Simulation summary

Calculations on Sc₆Sn₂C in P3̄m1 with r²SCAN yield a volume of 20.7 Å³ per atom.

Calculations on Sr₁₅Ni₁₆MoO₄₈ in P1 with r2SCAN+U yield a crystallographic density Dx of 5.37 g/cc and an E_compound − E_competing phases of 91 meV atom⁻¹.

With HSE06, we obtain for Se on Al's site in Ag2Al2Se3S in C2 (remark: further charges may be stable) a trap level Et − Ev (+/0) of 0.76 eV, a trap depth Ec − Et (+/0) of 1.74 eV, a trap level Et − Ev (0/−) of 1.18 eV, a trap depth Ec − Et (0/−) of 1.32 eV, a trap level Et − Ev (−/3−) of 2.35 eV and a trap depth Ec − Et (−/3−) of 0.15 eV.

With r²SCAN, we obtain for Li₂TaVS₄ in P6̄m2 a computed band gap Eg of 0.00 eV.

Calculations on beta-tellurium monoiodide in C2/m with r2SCAN+rVV10 yield an incompressibility of 15 GPa.

Calculations on the (11-21) surface of Zr6ON2 in P-31m with r²SCAN yield a surface energy per unit area of 1.68 J m⁻².

With HSE06, we obtain for Y₅InTe₄ in I4/m a computed band gap Eg of 0.00 eV.

With HSE06, we obtain for K5AgI4 in I4/mmm a computed minimum vertical gap between the valence and conduction bands of 2.39 eV, a computed band-gap energy (incl. SOC) of 2.07 eV and a computed Eg^dir (with SOC) of 2.39 eV.